r2SCAN+rVV10 shifted to the HSE06 gap predicts that C15H17Cl2NO2 (P-1) has a direct absorption onset at α = 1 μm⁻¹ of 3.63 eV, a theoretical absorption edge offset above E_g of 0.12 eV, a direct absorption onset at α = 10 μm⁻¹ of 4.86 eV, an absorption coefficient at 589 nm from direct transitions of 0.00 per μm and a theoretical maximum power conversion efficiency of a 0.5 μm thick solar cell from direct absorption of 0.7 %. r2SCAN+rVV10 shifted to the HSE06 gap predicts that MgC2O4·2H2O (Fddd) has a direct absorption onset at α = 1 μm⁻¹ of 5.82 eV, a theoretical absorption edge offset above E_g of 0.20 eV, a direct absorption onset at α = 10 μm⁻¹ of 6.18 eV, an absorption coefficient at 589 nm from direct transitions of 0.00 per μm and a theoretical maximum power conversion efficiency of a 0.5 μm thick solar cell from direct absorption of 0.0 %. r2SCAN shifted to the HSE06 gap predicts that TlPO4·H2O (P-1) has a direct absorption onset at α = 1 μm⁻¹ of 4.24 eV, a theoretical absorption edge offset above E_g of 0.68 eV, a direct absorption onset at α = 10 μm⁻¹ of 4.80 eV, an absorption coefficient at 589 nm from direct transitions of 0.00 per μm and a theoretical maximum power conversion efficiency of a 0.5 μm thick solar cell from direct absorption of 0.1 %. r2SCAN+rVV10 shifted to the HSE06 gap gives NpTb2Rb2S6 (C2/m) (remark: 4f levels left out) a direct absorption onset at α = 1 μm⁻¹ of 3.17 eV, a theoretical absorption edge offset above E_g of 0.20 eV, a direct absorption onset at α = 10 μm⁻¹ of 3.94 eV, an absorption coefficient at 589 nm from direct transitions of 0.00 per μm and a theoretical maximum power conversion efficiency of a 0.5 μm thick solar cell from direct absorption of 1.9 %. r2SCAN+rVV10 shifted to the HSE06 gap predicts that TmCe2Rb3S6 (C2/m) (remark: 4f levels left out) has a direct absorption onset at α = 1 μm⁻¹ of 3.11 eV, a theoretical absorption edge offset above E_g of 0.07 eV, a direct absorption onset at α = 10 μm⁻¹ of 5.42 eV, an absorption coefficient at 589 nm from direct transitions of 0.00 per μm and a theoretical maximum power conversion efficiency of a 0.5 μm thick solar cell from direct absorption of 2.9 %. r2SCAN shifted to the HSE06 gap gives ilmenite-type ZnTiO3 (R-3) a direct absorption onset at α = 1 μm⁻¹ of 4.88 eV, a theoretical absorption edge offset above E_g of 0.11 eV, a direct absorption onset at α = 10 μm⁻¹ of 5.08 eV, an absorption coefficient at 589 nm from direct transitions of 0.00 per μm and a theoretical maximum power conversion efficiency of a 0.5 μm thick solar cell from direct absorption of 0.0 %. r2SCAN+U shifted to the HSE06 gap gives NiMnO2F2 (P2/c) a direct absorption onset at α = 1 μm⁻¹ of 3.58 eV, a theoretical absorption edge offset above E_g of 0.15 eV, a direct absorption onset at α = 10 μm⁻¹ of 4.10 eV, an absorption coefficient at 589 nm from direct transitions of 0.00 per μm and a theoretical maximum power conversion efficiency of a 0.5 μm thick solar cell from direct absorption of 0.9 %. r2SCAN+U+rVV10 shifted to the HSE06 gap predicts that VRb2Br4 (I4/mmm) has a direct absorption onset at α = 1 μm⁻¹ of 5.23 eV, a theoretical absorption edge offset above E_g of 1.45 eV, a direct absorption onset at α = 10 μm⁻¹ of 5.45 eV, an absorption coefficient at 589 nm from direct transitions of 0.00 per μm and a theoretical maximum power conversion efficiency of a 0.5 μm thick solar cell from direct absorption of 0.0 %.